First-principles data

r²SCAN predicts that Ta3HfB8 (P6/mmm) has a density of 12.05 g/cm³, an energy above competing phases of 44 meV/atom, a cohesive energy of 7.43 eV/atom and a states at Fermi level of 0.27 per eV per atom.
r²SCAN gives Mn0.41Co0.4B0.19 glass (remark: a learned potential made the glass) a density of 7.20 g/cm³.
HSE06 gives GaInY2C2O2 (P3m1) (1/1 superlattice) a density of 5.964 g/cm³, a mean distance to the nearest neighbour of 2.138 Å, a lattice constant a of 3.529 Å, a lattice constant c of 10.80 Å, a mean distance from Ga to its 4 nearest neighbours of 2.092 Å and a mean distance from In to its 4 nearest neighbours of 2.220 Å.
HSE06 predicts that Ga2AlAg3S6 (P31m) has a density of 5.025 g/cm³, a mean distance to the nearest neighbour of 2.423 Å, a lattice constant a of 6.163 Å, a lattice constant c of 6.856 Å, a mean distance from Al to its 6 nearest neighbours of 2.426 Å and a mean distance from Ga to its 6 nearest neighbours of 2.463 Å.
r²SCAN predicts that amorphous Co68B26Ta6 (remark: a learned potential made the glass) has a density of 9.17 g/cm³.
r²SCAN+rVV10 predicts that La0.59Ti0.41Ox glass (remark: a learned potential made the glass) has a density of 5.52 g/cm³.
r²SCAN predicts that TaS (Cm) has a density of 10.79 g/cm³, a mean distance to the nearest neighbour of 2.442 Å, a lattice constant a of 8.611 Å, a lattice constant b of 3.214 Å, a lattice constant c of 4.888 Å and a β of the conventional cell of 104.3 °. In the lab, TaS (phase not stated) shows a density of 9.2 g/cm³.
r²SCAN predicts that Cs2SN2 (R-3m) has a density of 3.722 g/cm³, a mean distance to the nearest neighbour of 2.454 Å, a lattice constant a of 5.804 Å, a lattice constant c of 14.95 Å and a mean distance from the S site to its 14 nearest neighbours of 3.724 Å.
r²SCAN gives Ni3Zn (Pm-3m) a density of 9.10 g/cm³, an energy above competing phases of 22 meV/atom, a cohesive energy of 3.96 eV/atom and a states at Fermi level of 0.62 per eV per atom.
r²SCAN predicts that Hf2Mn2Al3 (P6/mmm) (remark: not the ground state) has a density of 7.599 g/cm³, a mean distance to the nearest neighbour of 2.671 Å, a lattice constant a of 5.151 Å, a lattice constant c of 5.210 Å and a mean distance from Mn to its nearest neighbour of 2.512 Å.
r²SCAN predicts that Ga4Ir2YLa (Amm2) (remark: elastically unstable) has a density of 9.56 g/cm³.
r²SCAN gives Fe0.67Ti0.19Zr0.14 glass (remark: a learned potential made the glass; some cells are partly ordered) a density of 6.89 g/cm³.
r²SCAN+rVV10 gives PdNd2Sb4 (P-4m2) a density of 7.70 g/cm³, an energy above competing phases of 30 meV/atom and a states at Fermi level of 0.43 per eV per atom.
HSE06 predicts that Cr2CdSrO8 (I-4m2) has a density of 4.179 g/cm³, a mean distance to the nearest neighbour of 1.763 Å, a lattice constant a of 7.319 Å, a lattice constant c of 6.409 Å and a mean distance from the Cd site to its 8 nearest neighbours of 2.492 Å.
r²SCAN predicts that InRh4Ba2Sb3 (P-4m2) has a density of 8.37 g/cm³.
r²SCAN+rVV10 gives Si0.63Al0.27B0.1Ox glass (remark: a learned potential made the glass) a density of 2.340 g/cm³, a Young's modulus of 73.2 GPa, a mean coordination of the cations of 3.98, a mean bond length of 1.643 Å and a formation energy of -2.95 eV/atom.
r²SCAN gives Ni2Ag7 (I4/mmm) a density of 10.25 g/cm³, a mean distance to the nearest neighbour of 2.718 Å, a lattice constant a of 2.858 Å, a lattice constant c of 34.62 Å and a mean distance from the Ni site to its 12 nearest neighbours of 2.718 Å.
GGA-PBEsol gives Nb3C2Se (P63/mmc) a density of 8.16 g/cm³, an energy above competing phases of 74 meV/atom and a states at Fermi level of 0.36 per eV per atom.
r²SCAN+rVV10 predicts that ordered AgTe0.5S1.5 (Cmc21) (remark: elastically unstable) has a density of 4.84 g/cm³.
r²SCAN+rVV10 predicts that Zr0.91Zn0.09Ox glass (remark: a learned potential made the glass) has a density of 5.539 g/cm³, a Young's modulus of 129.962 GPa, a mean coordination of the cations of 6.319, a mean bond length of 2.121 Å and a formation energy of -3.532 eV/atom.
rev-vdW-DF2 predicts that Ta3TiS6 (P63/mcm) has a density of 7.35 g/cm³, an energy above competing phases of -11 meV/atom and a states at Fermi level of 0.58 per eV per atom.
r²SCAN gives Sn2TiO4 (P42/mbc) a density of 5.38 g/cm³, an energy above competing phases of 23 meV/atom and a cohesive energy of 5.43 eV/atom.
r²SCAN predicts that AlGaMgS4 (I-4) has a density of 2.67 g/cm³, an energy above competing phases of 8 meV/atom and a cohesive energy of 4.09 eV/atom.
rev-vdW-DF2 predicts that BiSe2 (C2/m) (NSP calculation) has a density of 7.33 g/cm³ and a states at Fermi level of 0.502 per eV per atom.
rev-vdW-DF2 predicts that CaTl2Te2 (R-3m) has a density of 6.73 g/cm³ and an energy above competing phases of 36 meV/atom.
r²SCAN gives Nb3CrS6 (P6322) a density of 4.91 g/cm³, an energy above competing phases of -40 meV/atom, a cohesive energy of 5.37 eV/atom and a states at Fermi level of 0.13 per eV per atom.
r²SCAN predicts that CuAg3S3 (P63/m) (NSP calculation) has a density of 4.44 g/cm³, a cohesive energy of 3.06 eV/atom and a states at Fermi level of 0.507 per eV per atom.
r²SCAN gives MoCoGa (F-43m) a density of 8.58 g/cm³, an energy above competing phases of 86 meV/atom and a cohesive energy of 4.48 eV/atom.
r²SCAN predicts that Al3Pd2Sm (P6/mmm) has a density of 6.91 g/cm³, an energy above competing phases of -50 meV/atom and a states at Fermi level of 0.40 per eV per atom.
r²SCAN gives Co15Mg16Ge16As (I-42m) a density of 5.59 g/cm³, an energy above competing phases of 58 meV/atom, a cohesive energy of 3.58 eV/atom and a states at Fermi level of 0.39 per eV per atom.
r²SCAN gives Co4ThLaB4 (F222) a density of 8.52 g/cm³, an energy above competing phases of 56 meV/atom, a cohesive energy of 5.76 eV/atom and a states at Fermi level of 0.49 per eV per atom.
r²SCAN gives InNi6CaN2 (Fm-3m) a density of 7.67 g/cm³, an energy above competing phases of 182 meV/atom, a cohesive energy of 4.31 eV/atom and a states at Fermi level of 0.63 per eV per atom.